Simulation summary

At the r²SCAN+rVV10 level, monoclinic K3Sr2US6 (potassium strontium uranium sulfide) (C2/m) shows an elastic constant (C11) of 77.5 GPa, an elastic constant (C12) of 23.9 GPa, an elastic constant (C13) of 22.3 GPa, an elastic constant (C22) of 77.2 GPa, an elastic constant (C23) of 21.6 GPa and an elastic constant (C33) of 59.3 GPa.